Crystal; Space group; Case; Functional; Remark; Result
Mg14SnSi; P-6m2, hexagonal; -; r2SCAN meta-GGA; -; "width of the photon-energy range with hyperbolic dispersion 0.00 eV; interband ε2 averaged over 800–2500 nm 77"
NdCo2AsN; Cmcm, orthorhombic; -; r2SCAN meta-GGA; -; "rigidity modulus 86 GPa; Young's modulus (Y) 216 GPa"
Zn0.25Fe0.75V2O4; I41/a; random alloy; HSE06 hybrid DFT; -; theoretical band gap 2.27 eV
LiNbO3-type MnTiO3; -; at a temperature of 300 K; r²SCAN+U; -; "cubic force at classical thermal amplitudes (% of harmonic) 15; four-phonon percentage of the total scattering rate of heat-carrying phonons 6; percentage contribution of tunneling to thermal conductivity 7"
TaAu5; C2/m, monoclinic; -1.5% (001) biaxial strain; r2SCAN meta-GGA; -; "lattice parameter along the a axis 12.12 Å; length of lattice vector b 2.832 Å; lattice parameter c 6.350 Å; density 18.40 g cm⁻³; average nearest-neighbour interatomic distance 2.820 Å; minimum distance from Ta to its nearest neighbors 2.809 Å"
Mg3Ga2Br8; C2/m; -; HSE06 hybrid DFT; -; "theoretical minimum direct band gap 4.07 eV; theoretical energy gap including spin-orbit interaction 4.01 eV"
Ba2TiSnO6; P4/mmm, tetragonal; -; PET-MAD-S 1.6+D3(BJ) (machine-learned potential); -; atomic volume 13.3 Å³/atom
(100)-oriented Ba5P4 surface; Cmce, orthorhombic; P termination above 2 Ba; r²SCAN+rVV10; -; outward relaxation of surface P atoms relative to the slab center -0.19 Å
Ca8In; I4/mmm, tetragonal; -; r2SCAN meta-GGA; -; "CIE 1976 lightness 86; colour parameter a* -3; yellowness (b*) 14; chroma in the CIE L*a*b* colour space 14"
AuSn2Sb; R-3m; (11-20) surface, 6.3 Å film; HISS; -; density of electronic states g(E) within roughly 0.2 eV on either side of the Fermi level 0.389 states/eV per atom
VRhSb; F-43m, cubic; -; optPBE-vdW; -; "density of electronic states g(E) within roughly 0.4 eV on either side of the Fermi level 0.955 states/eV per atom; spin polarisation in the vicinity of the Fermi level 88.54 %; maximum local spin moment 1.112 Bohr magnetons"
SrCoAl2; Cmcm, orthorhombic; -; r2SCAN meta-GGA; -; formation energy -0.24 eV/atom
MgCd4S5; I-4m2, tetragonal; -; DFT (PBEsol); -; "elastic constant C13 53.89 GPa; elastic constant C33 71.75 GPa; elastic constant C44 26.36 GPa; ν (Hill average) 0.367; longitudinal wave speed cL in a polycrystal 4.399 km/s; polycrystalline transverse sound velocity 2.017 km/s"
K2Mg2Zn15; R-3m; -; r2SCAN meta-GGA; -; formation energy -0.01 eV/atom
Sc6AsSe5; C2/m, monoclinic; -; r²SCAN with the coupling to phonons; -; electronic heat capacity coefficient γel (r2SCAN functional) 19.90 mJ/(mol K²)
SrS2; I4/mcm, tetragonal; -; r2SCAN meta-GGA; -; atomic volume 24.1 Å³/atom
RbFe3(SeO4)2(OH)6; R-3m, rhombohedral; -; r²SCAN+U; -; "rms vibrational amplitude of rubidium along a single axis at T = 0 K 0.046 Å; rms vibrational amplitude of iron along a single axis at T = 0 K 0.042 Å; rms vibrational amplitude of hydrogen along a single axis at T = 0 K 0.137 Å; rms vibrational amplitude of selenium along a single axis at T = 0 K 0.037 Å; rms vibrational amplitude of oxygen along a single axis at T = 0 K 0.063 Å"
rock-salt GaN; Fm-3m, cubic; conduction-band electrons; r²SCAN + spin-orbit coupling; The undoped crystal's own electrons and holes change the coefficient by 10 μV/K or more up to 10¹⁸ per cm³ at 900 K, and the second set's often at heavier doping and lower temperature too. Those values hang on the gap, and on giving electrons and holes the same relaxation time. r2SCAN usually makes a gap too narrow. HSE06 gives these bands a gap of 1.90 eV; "absolute Seebeck coefficient S(T = 600 K) at doping level N = 1e+18 cm⁻³ -503 μV K⁻¹; absolute Seebeck coefficient S(T = 600 K) at doping level N = 1e+19 cm⁻³ -308 μV K⁻¹; absolute Seebeck coefficient S(T = 600 K) at doping level N = 1e+20 cm⁻³ -131 μV K⁻¹"
amorphous 72.6SnO2-11.7In2O3-15.6HfO2 (mol%); -; -; r²SCAN+rVV10; a learned potential made the glass; "density 7.164 g cm⁻³; Young's modulus (Y) 140 GPa; average cation coordination number 6.00; mean bond length 2.099 Å; energy of formation -2.05 eV/atom"
Rb2PbSnSb2; P3m1, trigonal; -; r²SCAN+rVV10 shifted to the HSE06 gap; -; "theoretical absorption onset relative to the band gap 0.13 eV; energy at which direct absorption first reaches 10 per micrometre 1.69 eV; α_dir(589 nm) 32 per μm; η_max of an ideal 0.5 μm thick solar cell (direct transitions only) 15.0 %"
Ti2Zn3Al3; Pmmm, orthorhombic; -; r2SCAN meta-GGA; -; net spin moment 0.00 μB per atom
Zr2Nb2C3; C2/m; -; r2SCAN meta-GGA; -; "rigidity modulus 140 GPa; Young's modulus (Y) 343 GPa; Poisson's ratio 0.22; density 6.95 g cm⁻³; bulk modulus 205 GPa; universal anisotropy 0.18"
Sr3CaSO3; Amm2, orthorhombic; -; r2SCAN meta-GGA; -; "density 4.240 g cm⁻³; average nearest-neighbour interatomic distance 2.571 Å; lattice parameter along the a axis 3.722 Å; length of lattice vector b 10.76 Å; lattice parameter c 7.491 Å; mean separation ⟨d⟩ between oxygen and its 6 closest neighbors 2.620 Å"
TaV; Cmcm, orthorhombic; -; r2SCAN meta-GGA; -; "Ta 5d electron count per atom (filled states) 4.1; centre of gravity of the occupied Ta 5d states with respect to the Fermi energy -1.66 eV; V 3d electron count per atom (filled states) 4.0; centre of gravity of the occupied V 3d states with respect to the Fermi energy -1.28 eV"